{"formula": "Rb4Pd3Ni3S8", "sg": "C2", "case": "(001) biaxial strain, ε = +2%", "xc": "HSE06 hybrid DFT", "calculated energy band gap [eV]": 2.33}